First-principles data

Ti₃MoSi₄ (Pmmm), biaxial ε∥ = -1.5%, (001) plane / PET-MAD-S 1.6 (machine-learned potential) / E_strain: 3.812 meV/atom / mean in-plane normal stress in the tension-positive convention: -2.679 GPa
HfTaSnSe₆ (Cm) / TM / calculated bandgap: 0.0 eV